r2SCAN+SOC run on Zn3N2 [Ia-3] finished: SOC-induced split-off energy of the valence band = 0.031 eV, spin-splitting energy ΔE (VB) = 0.00 meV, valence-band spin-splitting constant = 0.00 eV Å, spin-orbit-induced spin splitting in the conduction band = 0.00 meV, conduction band spin splitting parameter αc = 0.00 eV Å
r2SCAN+SOC run on CaCdCl6Rb2 [No. 225] finished: SOC-induced split-off energy of the valence band = 0.065 eV, spin-splitting energy ΔE (VB) = 0.00 meV, valence-band spin-splitting constant = 0.00 eV Å, spin-orbit-induced spin splitting in the conduction band = 0.00 meV, conduction band spin splitting parameter αc = 0.00 eV Å
r2SCAN+SOC run on BaSrHgAs2 [Cmc21] finished: SOC-induced split-off energy of the valence band = 0.25 eV, spin-splitting energy ΔE (VB) = 6 meV, valence-band spin-splitting constant = 0.35 eV Å, spin-orbit-induced spin splitting in the conduction band = 0.00 meV, conduction band spin splitting parameter αc = 0.26 eV Å
r2SCAN+SOC run on HfNa3Se8Y3 [No. 166] finished: SOC-induced split-off energy of the valence band = 0.44 eV, spin-splitting energy ΔE (VB) = 0.00 meV, valence-band spin-splitting constant = 0.00 eV Å, CB split-off energy = 0.080 eV, spin-orbit-induced spin splitting in the conduction band = 0.00 meV
r2SCAN+SOC run on As4CdGa2Sn [No. 121] finished: SOC-induced split-off energy of the valence band = 0.32 eV, spin-splitting energy ΔE (VB) = 0.00 meV, valence-band spin-splitting constant = 0.12 eV Å, spin-orbit-induced spin splitting in the conduction band = 0.00 meV, conduction band spin splitting parameter αc = 0.15 eV Å
r2SCAN+SOC run on ordered Ba0.5Ca0.5S [No. 166] finished: SOC-induced split-off energy of the valence band = 0.11 eV, spin-splitting energy ΔE (VB) = 0.00 meV, valence-band spin-splitting constant = 0.00 eV Å, spin-orbit-induced spin splitting in the conduction band = 0.00 meV, conduction band spin splitting parameter αc = 0.00 eV Å